Computed values

## Ag2 Ca5 Ga1 (space group No. 140)
r2SCAN meta-GGA results
elastic stiffness C11: 51.7 GPa
elastic stiffness C12: 26.4 GPa
elastic stiffness C13: 25.3 GPa
elastic stiffness C33: 42.4 GPa
elastic stiffness C44: 17.0 GPa
elastic stiffness C66: 21.3 GPa

## roemerite (Fe₃(SO₄)₄·14H₂O)
r²SCAN+U+rVV10 results
formation enthalpy: -1.28 eV/atom

## SrCuGa6 (space group P4/mmm)
r2SCAN meta-GGA results
formation enthalpy: -0.34 eV/atom

## Ba1 La2 Mn1 Se5 (space group No. 140)
r²SCAN+rVV10 results
volume: 27.4 A^3/atom

## As1 Ba2 Bi1 Pd6 (space group No. 166)
r2SCAN meta-GGA results
remark: metallic, and in good metals electrons carry most of the heat
K/G: 4.04
speed of sound (longitudinal): 3.51 km s⁻¹
transverse elastic wave velocity v_t: 1.52 km s⁻¹
mean acoustic wave velocity: 1.71 km s⁻¹
Θ_D: 178 K
minimum lattice thermal conductivity: 0.44 W m⁻¹ K⁻¹

## γ-tellurium dioxide, (100) face, thickness t = 6.4 Å
SG4 results
remark: doubtful: it includes the strain energy of another functional's geometry
specific surface energy: 0.41 J m⁻²

## Ir1 Sn2 (space group No. 225), (100) face, terminated by half a layer of Sn, with Ir beneath
r2SCAN meta-GGA results
direction-averaged surface stress (tensile positive): 1.0 N/m

## LiV4OF11 (space group P1)
r²SCAN+U results
effective mass of holes at 19° to the a-axis: 3.8 m_e
effective mass of holes at 20° to the b-axis: 4.9 m_e

## Au1 Sb1 Ti6 (space group No. 200)
r2SCAN meta-GGA results
d ln μ/d ln V of the magnetic moment μ: 19.2
bulk modulus B: 126 GPa

## Ca1 F8 Zn3 (space group No. 8)
r2SCAN meta-GGA results
energy above the ground-state hull: 58 meV/atom
cohesion energy: 4.07 eV/atom
ρ_calc: 4.11 g/cm³

## Mg4TeSe2S (space group P-4m2), Sb on Se's site
the study of a defect (r²SCAN+rVV10, along one configuration coordinate) results
full width at half height of the defect luminescence band at 300 K: 0.39 eV
defect Huang-Rhys factor S: 15.5

## Ca1 Ga1 Pt1 (space group No. 187), (112̄0) face, thickness t = 4.3 Å
PET-MAD-S 1.6 (machine-learned potential) results
specific surface energy: 1.03 J m⁻²

## Br1 I1 K1 (space group No. 139)
r²SCAN+rVV10 results
hole effective mass in the ab plane: 1.2 m_e
m*_h,∥c: 18 m_e

## K1 Mg1 O9 P3 (space group No. 188), n-type carriers
HSE06+SOC results
peak τ-scaled power factor σS²/τ at 300 K: 3.0 ×10¹⁰ W/(m K² s)
peak τ-scaled power factor σS²/τ at 600 K: 8.4 ×10¹⁰ W/(m K² s)
peak τ-scaled power factor σS²/τ at 900 K: 16 ×10¹⁰ W/(m K² s)

## indium phosphide, Mg-Mg pair (MgIn–MgIn)
HSE06 hybrid DFT results
complex binding energy for (Mg(In)-Mg(In))′′ formed from Mg(In)′ + Mg(In)′ (energy cost of separating the pair): -0.30 eV

## Cu1 F7 P1 (space group No. 74)
r2SCAN meta-GGA results
mean onsite force constant of the copper atoms: 223 N/m
mean onsite force constant of the phosphorus atoms: 851 N/m
mean onsite force constant of the fluorine atoms: 219 N/m

## Ge6 Mn6 Zr1 (space group No. 191)
r2SCAN meta-GGA results
u_rms of Zr along c at 298 K: 0.067 Å
rms thermal displacement of Zr atoms normal to the c axis at 298 K: 0.068 Å
u_rms of Mn along c at 298 K: 0.064 Å
rms thermal displacement of Mn atoms normal to the c axis at 298 K: 0.061 Å
u_rms of Ge along c at 298 K: 0.060 Å
rms thermal displacement of Ge atoms normal to the c axis at 298 K: 0.075 Å

## Zr4NbC4 (space group I4/m)
r2SCAN meta-GGA results
Zr 4d projected DOS at the Fermi level (states/eV per Zr atom): 0.53
Nb 4d projected DOS at the Fermi level (states/eV per Nb atom): 1.44
C 2p projected DOS at the Fermi level (states/eV per C atom): 0.13

## Na1 O8 Tc2 Tl3 (space group No. 12)
r2SCAN meta-GGA results
Na-site V_zz: -0.62 ×10²¹ V/m²
η of the EFG at Na: 0.63
magnitude of the Na quadrupole coupling constant: 1.56 MHz
highest Na NQR frequency: 0.832 MHz
Tc-site V_zz: -7.81 ×10²¹ V/m²
η of the EFG at Tc: 0.18

## Hg3ZnS3Te (space group Pm)
DFT (PBEsol) results
remark: without LO-TO splitting
highest phonon wavenumber at q = 0 (without LO–TO splitting): 303 cm⁻¹

## humboldtine (FeC₂O₄·2H₂O)
r²SCAN+U+rVV10 results
nearest-neighbour H–O distance: 0.98 Å
nearest-neighbour C–O distance: 1.25 Å
nearest-neighbour Fe–O distance: 2.12 Å

## Hf2 Mn1 Na2 Se6 (space group No. 12)
r²SCAN+rVV10 results
theoretical lowest direct bandgap: 1.24 eV
theoretical band gap with SOC: 1.24 eV

## zinc metasilicate (space group No. 161)
WC results
electron band mass: 0.33 m_e

## LuY7O12 (space group I212121)
r2SCAN meta-GGA results
rate of change of the band gap with pressure: 21.5 meV/GPa
theoretical V(dE_g/dV): -3.24 eV
theoretical logarithmic volume derivative of the minimum direct bandgap: -3.31 eV
bulk modulus B: 151 GPa